Simulation summary

crystal & space group & case & theory & remark & E_f(q = +2, E_F = E_VBM) [eV] & E_f(q = +1, E_F = E_VBM) [eV] & E_f(q = 0, E_F = E_VBM) [eV] & E_f(q = -1, E_F = E_VBM) [eV] \\
\hline
AgZnPS4 & No. 33 & nitrogen replacing sulfur, 4a site at x = 0.11, y = 0.75, z = 0.33, growth conditions giving the lowest defect formation energy & r²SCAN with HSE06 band edges & further charges may be stable & 3.00 & 2.98 & 2.75 & 3.52 \\